DFT results

formula  symmetry  case  functional  remark  result
A-type lanthanum oxide  -  V_La–Ge_La  PBE0  the host may rearrange around Ge_La–v_La(-4); Ge_La–v_La(-4) may not be converged; some electrons of Ge_La–v_La(-6) may be the host's own; Ge_La–v_La(-6) may not be converged; Ge_La–v_La can rearrange into a lower defect; the host may rearrange around Ge_La–v_La(-6)  E(6-/4-) - E_VBM 5.30 eV
SnSiSe3  No. 14  Si_i defect  r²SCAN+rVV10 with HSE06 band edges  further charges may be stable  E(0/2+) - E_VBM 0.87 eV; E_CBM - E(0/2+) 1.34 eV
Pr2(HPO3)3·H2O  P21/c  Hf on Pr's site, site 4e at 0.09 0.21 0.46  HSE06  4f levels left out  E(-/+) - E_VBM 5.17 eV; E_CBM - E(-/+) 2.25 eV; E(3-/-) - E_VBM 6.20 eV; E_CBM - E(3-/-) 1.23 eV
ZnMgLa2Te5  No. 36  H_i defect  HSE06  -  E(-/+) - E_VBM 0.69 eV; E_CBM - E(-/+) 0.68 eV
monoclinic zirconia  No. 14  F_i–Si_Zr  PBE0  the host may rearrange around Si_Zr–F_i(0); Si_Zr–F_i can rearrange into a lower defect  E(-/0) - E_VBM 1.60 eV
delafossite RhCuO2  -  H_i defect  r²SCAN with HSE06 band edges  -  E(0/+) - E_VBM 0.48 eV; E_CBM - E(0/+) 1.77 eV
AlHg2CuTe4  No. 31  N_Te defect, site 2a at 0 0.14 0.65  DD-RSH-CAM  -  E(-/0) - E_VBM 0.03 eV; E_CBM - E(-/0) 1.28 eV
cubic cesium potassium antimonide  -  V_Sb defect  HSE06  -  E(+/2+) - E_VBM 0.55 eV; E_CBM - E(+/2+) 1.22 eV; E(0/+) - E_VBM 1.76 eV; E_CBM - E(0/+) 0.01 eV
hexagonal boron nitride  -  B_N–B_N  r²SCAN  -  E(0/+) - E_VBM 0.38 eV; E(-/0) - E_VBM 3.27 eV; E(2-/-) - E_VBM 4.41 eV
hafnium disulfide  No. 166  Al_Hf defect  r²SCAN+rVV10 with HSE06 band edges  -  E(-/0) - E_VBM 0.19 eV; E_CBM - E(-/0) 1.59 eV
Be2BaSi2O7  No. 31  N_O defect, site 2a at 0 0.78 0.41  HSE06  -  E(2+/3+) - E_VBM 0.21 eV; E_CBM - E(2+/3+) 7.43 eV; E(-/0) - E_VBM 2.64 eV; E_CBM - E(-/0) 5.00 eV
CdCa9O10  No. 12  F_O defect, site 8j at 0.25 0.1 0.25  HSE06  further charges may be stable  E(-/+) - E_VBM 4.45 eV; E_CBM - E(-/+) 0.64 eV
BiYSe3  No. 11  Se_Bi defect  r²SCAN+rVV10 with HSE06 band edges  -  E(-/0) - E_VBM 0.94 eV; E_CBM - E(-/0) 0.98 eV; E(3-/-) - E_VBM 1.14 eV; E_CBM - E(3-/-) 0.78 eV
beta-gallium oxide  No. 12  C_O–Al_Ga  r²SCAN  -  E(-/0) - E_VBM 2.69 eV; E(2-/-) - E_VBM 3.18 eV
aluminum nitride  -  Zn_Al–C_N  HSE06  -  E(-/0) - E_VBM 1.47 eV; E_CBM - E(-/0) 4.13 eV; E(2-/-) - E_VBM 2.94 eV; E_CBM - E(2-/-) 2.66 eV
Ag2Ga2Se3S  C2  Ga on Ag's site  r²SCAN with HSE06 band edges  further charges may be stable  E(+/2+) - E_VBM 1.12 eV; E_CBM - E(+/2+) 0.53 eV; E(0/+) - E_VBM 1.12 eV; E_CBM - E(0/+) 0.52 eV